DFT results

With DD-RSH-CAM, we obtain for O on F's site in Sn3F8 (P21/c) (site 4e at 0.31 0.04 0.14) a (+1/−1) CTL above the VBM of 2.44 eV and a (+1/−1) CTL below the CBM of 3.73 eV. Calculations on electron transport in Ag2PbO2 (C2/c) with HSE06 + spin-orbit coupling yield a S (600 K, doping 1e+18 cm⁻³) of -513 μV K⁻¹, a S (600 K, doping 1e+19 cm⁻³) of -317 μV K⁻¹, a S (600 K, doping 1e+20 cm⁻³) of -141 μV K⁻¹ and a S (600 K, doping 1e+21 cm⁻³) of -59 μV K⁻¹.